tetragonal YZn2Al2 (space group No. 129) by PBEsol -> mean atomic volume 17.9 Å³/atom
monoclinic BaCaCrF7 (space group No. 13), (111) facet, terminated by 4 F over 3 F, from the bulk band edges by HSE06 -> surface ionization energy 8.17 eV
orthorhombic Ti3Rh (space group No. 71) by r²SCAN -> wavelength of the reflectance dip 400 nm, dip reflectance 47 %
K2MnH5 (space group P4/mmm) by r²SCAN -> in-plane (ab) electron effective mass 0.89 m0, electron effective mass along [001] 16 m0
orthorhombic TlAgZn2As2Se4S2 (space group No. 23) by r²SCAN -> mean atomic volume 25.0 Å³/atom
Hg7S4Se3 (space group R3m) by PET-OMat-S (machine-learned potential) -> G_VRH 15.44 GPa, isotropic Young's modulus in the Voigt–Reuss–Hill (VRH) scheme 41.49 GPa, c11 65.26 GPa, c12 36.20 GPa, c13 29.67 GPa, c33 77.58 GPa
orthorhombic V2MoO8(010) deposited on hexagonal WS2(0001) by r²SCAN+rVV10 with HSE06 band edges -> valence band step from WS2 to V2MoO8 -1.75 eV, conduction band step from WS2 to V2MoO8 -1.31 eV
orthorhombic TiMnFePt (space group No. 47), -2.4% uniaxial strain along [001] by PBEsol -> total magnetic moment per atom 1.05 Bohr magnetons per atom
Cs2TeI4 (space group I4/mmm), neutral I vacancy, 28-atom cell, from the pure elements by PBEsol -> defect formation enthalpy ΔH_f 1.78 eV
monoclinic LiFeGe2O6 (space group No. 15) by r²SCAN+U -> Weiss constant θ -68 K
elpasolite K2NaScF6 (space group No. 225), electron transport by r²SCAN + SOC (remark: The electrons are so heavy that they may hop rather than move in bands, which the calculation assumes) -> 600 K Seebeck coefficient when doped to 1e+18 carriers per cubic centimeter -915 μV/K, 600 K Seebeck coefficient when doped to 1e+19 carriers per cubic centimeter -717 μV/K, 600 K Seebeck coefficient when doped to 1e+20 carriers per cubic centimeter -518 μV/K, 600 K Seebeck coefficient when doped to 1e+21 carriers per cubic centimeter -320 μV/K
tetragonal KPdPS4 (space group No. 136), at 300 K by r²SCAN+rVV10 -> κ_L along a 1.5 W/m·K, κ_lat (b axis) 1.5 W/m·K, phonon thermal conductivity parallel to c 0.37 W/m·K